PBEsol+DMFT run on L12 TaRh3 (Pm-3m) finished: electronic heat capacity coefficient γ = 5.280 mJ/(mol K²)
PBEsol+DMFT run on Co2PtCu3 (Amm2) finished: electronic heat capacity coefficient γ = 92.34 mJ/(mol K²)